Simulation summary

Calculations on NbZrInAl in P4mm with r²SCAN yield an electronic DOS in a window of about ±0.2 eV centered on the Fermi energy of 0.472 states/eV per atom.
Calculations on BaCa2PdO5 in Immm with r²SCAN yield a ratio of absorption cross-section to particle volume for a small sphere suspended in water at wavelengths of 400 to 700 nm of 5.9 μm²/μm³ and a ratio of absorption cross-section to particle volume for a small sphere suspended in water at wavelengths of 700 to 1350 nm of 3.1 μm²/μm³.
With r²SCAN+U, we obtain for MnNpBr6 in R-3 a μ0M of 0.37 T.
Calculations on AgPdO2 in P2/m with r²SCAN yield a density of 7.75 g/cm^3, an energy above the lowest-energy combination of other phases of -27 meV per atom and an energy of cohesion of 3.59 eV per atom.
With r²SCAN, we obtain for Ca4Au3Ga in Pmm2 a second-order elastic constant C11 of 53.3 GPa, a second-order elastic constant C12 of 44.1 GPa, a second-order elastic constant C13 of 31.6 GPa, a second-order elastic constant C22 of 72.0 GPa, a second-order elastic constant C23 of 46.9 GPa and a second-order elastic constant C33 of 76.8 GPa.
With r²SCAN, we obtain for La2IrPdAu in P4/nmm an ωp of 3.78 eV, a root-mean-square Fermi velocity of 6.22 ×10⁵ m/s, a product of electrical resistivity ρ and carrier mean free path λ of 22.1 ×10⁻¹⁶ Ω m², a lowest plasma frequency ωp of 2.45 eV, a plasma frequency along the direction where it is highest of 4.29 eV and a ρλ product along the best axis of 17.4 ×10⁻¹⁶ Ω m².
With HSE, we obtain for Zr2TeSe2 in Immm a computed bandgap energy of 0.00 eV.
Calculations on TiCoNiGe in I-4m2 with r²SCAN + spin-orbit coupling yield a spin magnetisation of 0.29 T.